Formula & Symmetry & Functional & Remark & Net magnetic moment [μB/formula unit] \\
\hline
Cs2BaU2Se7 & I4/mmm & r²SCAN+rVV10 & - & 0.00 \\
AlO9Sr3Ti2 & P-3m1 & DFT-r2SCAN & - & 0.96 \\
hexagonal Gd2O3 & - & DFT (LDA) & other calculations of this phase find no net moment & 14.0 \\
Cu16In7ZrO32 & C2 & r²SCAN+U & the magnetic order is undecided & 9.00 \\